{"compound": "orthorhombic W₂Mo₂Ir₃Pt", "space_group": "Cmm2", "method": "r2SCAN meta-GGA", "density of states within about 0.2 eV of the Fermi level [states/eV per atom]": 0.513}
{"compound": "Ge2TeSe4S2", "space_group": "C2", "system": "-3% uniaxial strain along [010]", "method": "r2SCAN+rVV10", "density of states within about 0.2 eV of the Fermi level [states/eV per atom]": 0.100, "energy relative to the unstrained cell [meV/atom]": 6.358, "uniaxial stress, positive in tension [GPa]": -2.892}